Q: What does PBEsol on HSE06 bands + spin-orbit coupling give for CB electrons in cubic ordered Cd0.75Zn0.25Te in P-43m?
A: The total density-of-states effective mass at room temperature is 0.10 m_0, the effective DOS N_eff (T = 300 K) is 0.084 ×10¹⁹ per cm³, the model-predicted Seebeck coefficient α at a doping level of 1e18 cm⁻³ and T = 300 K is -200 μV K⁻¹, the modeled (S²σ)_max at room temperature is 9.6 μW/(cm K²), the high-frequency dielectric constant ε∞ is 7.20 and the static dielectric constant is 10.1.